Computed values

With r²SCAN, we obtain for walstromite (BaCa₂Si₃O₉) a C44 of 33.7 GPa, a C55 of 40.4 GPa, a C66 of 48.7 GPa, a C14 of 3.1 GPa, a C15 of 2.6 GPa and a C16 of -4.9 GPa.
With r²SCAN, we obtain for orthorhombic EuMgF₄ (Cmcm, no. 63) a C44 of 13.9 GPa, a C55 of 60.1 GPa and a C66 of 25.4 GPa.
With r²SCAN, we obtain for orthorhombic PdAu₄Al (Amm2, no. 38) a C11 of 184 GPa, a C12 of 145 GPa, a C13 of 136 GPa, a C22 of 168 GPa, a C23 of 156 GPa and a C33 of 176 GPa.
Calculations on triclinic CuC₃N₇H₄ (P1̄, no. 2) with r²SCAN+rVV10 yield a C24 of 1.6 GPa, a C25 of -2.0 GPa, a C26 of 0.6 GPa, a C34 of 10.5 GPa, a C35 of -3.5 GPa and a C36 of -6.0 GPa.
With r²SCAN+rVV10, we obtain for triclinic C₂₂H₂₄Er₂O₁₆ (P1̄, no. 2) a C11 of 55.1 GPa, a C12 of 11.9 GPa, a C13 of 21.3 GPa, a C22 of 58.1 GPa, a C23 of 25.6 GPa and a C33 of 99.7 GPa.
With r²SCAN, we obtain for Mg6PtSn2 (Immm) a C11 of 95.7 GPa, a C12 of 28.5 GPa, a C13 of 32.0 GPa, a C22 of 79.2 GPa, a C23 of 45.0 GPa and a C33 of 69.9 GPa.
With r²SCAN+rVV10, we obtain for triclinic C₅H₁₁F₃N₂ (P1̄, no. 2) a C44 of 8.9 GPa, a C55 of 7.7 GPa, a C66 of 4.6 GPa, a C14 of -0.8 GPa, a C15 of 1.8 GPa and a C16 of -0.7 GPa.
Calculations on rhombohedral SrLaSeS (R3m, no. 160) with r²SCAN+rVV10 yield a C11 of 112 GPa, a C12 of 32.5 GPa, a C13 of 48.6 GPa, a C33 of 96.7 GPa, a C44 of 54.5 GPa and a C14 of 22.1 GPa.
Calculations on hexagonal CrAs (P6₃/mmc, no. 194) with r²SCAN yield a C11 of 182 GPa, a C12 of 70.4 GPa, a C13 of 69.8 GPa, a C33 of 147 GPa and a C44 of 98.2 GPa.
With r²SCAN, we obtain for monoclinic Y₆As₃P₂Te (C2/m, no. 12) a C11 of 186 GPa, a C12 of 28.5 GPa, a C13 of 32.6 GPa, a C22 of 155 GPa, a C23 of 63.3 GPa and a C33 of 149 GPa.
Calculations on monoclinic Ca₂PtZn₂ (C2/c, no. 15) with r²SCAN yield a C11 of 77.2 GPa, a C12 of 22.5 GPa, a C13 of 58.3 GPa, a C22 of 73.5 GPa, a C23 of 46.4 GPa and a C33 of 75.1 GPa.
With r²SCAN, we obtain for monoclinic BaYF₅ (C2/c, no. 15) a C11 of 136 GPa, a C12 of 50.5 GPa, a C13 of 67.3 GPa, a C22 of 129 GPa, a C23 of 51.6 GPa and a C33 of 106 GPa.
With r²SCAN, we obtain for tetragonal Ba₂InAl₄Ge₃ (P4̄m2, no. 115) a C11 of 71.2 GPa, a C12 of 53.6 GPa, a C13 of 34.5 GPa, a C33 of 92.2 GPa, a C44 of 32.8 GPa and a C66 of 25.7 GPa.
Calculations on monoclinic C₁₄H₁₂N₂O₆Zn (C2/c, no. 15) with r²SCAN+rVV10 yield a C44 of 7.7 GPa, a C55 of 8.7 GPa, a C66 of 19.9 GPa, a C15 of -4.5 GPa, a C25 of -5.8 GPa and a C35 of 4.1 GPa.
With r²SCAN, we obtain for cubic LaYMgIn (F4̄3m, no. 216) a C11 of 65.3 GPa, a C12 of 40.9 GPa and a C44 of 49.5 GPa.
With r²SCAN+rVV10, we obtain for monoclinic NbS₄I (C2/c, no. 15) a C44 of 8.8 GPa, a C55 of 21.5 GPa, a C66 of 0.6 GPa, a C15 of -0.2 GPa, a C25 of -2.0 GPa and a C35 of -37.9 GPa.